Computed values

Zn2Ga4O7F (R3m, no. 160)
functional: r²SCAN
computed band gap: 0.00 eV

ZnSe2O5 (Pbcn, no. 60), Zn self-interstitial
functional: r2SCAN with HSE06 band edges
remark: further charges may be stable
luminescence band width at room temperature for capture of an electron by the defect with charge +2: 0.68 eV

Ti2V2CN3 (Pm, no. 6)
functional: r2SCAN+rVV10
computed band gap: 0.00 eV

magnesium aluminum silicide MgAlSi (Pnma, no. 62)
functional: r²SCAN
reflectivity (450 nm): 66 %
reflectivity (550 nm): 55 %
reflectivity (633 nm): 55 %
reflectivity (650 nm): 56 %